Computed values

cubic BAs (space group F-43m), defect pair of a vacant boron site and hydrogen in an interstitial position (Va(B)–H(i)) by DFT-HSE06 -> net spin moment (charge 0) 2 μB, net spin moment (charge -1) 1 μB, net spin moment (charge -2) 0 μB
4H-SiC, defect pair of a phosphorus dopant on a silicon site and a vanadium dopant on a silicon site by DFT-HSE06 -> net spin moment (charge +2) 0 μB, net spin moment (charge +1) 1 μB, net spin moment (charge 0) 2 μB
ZnO (zinc oxide), defect pair of a silver dopant on a zinc site and a magnesium dopant on a zinc site (Ag(Zn)–Mg(Zn)) by DFT-HSE06 -> net spin moment (charge +1) 2 μB, net spin moment (charge 0) 1 μB, net spin moment (charge -1) 0 μB
wurtzite BeO (space group P63mc), defect pair of a lithium dopant on a beryllium site and a vacant oxygen site (Li(Be)–Va(O)) by DFT-HSE06 (remark: Li_Be–v_O(-3) is lower with its parts further apart) -> net spin moment (charge -3) 0 μB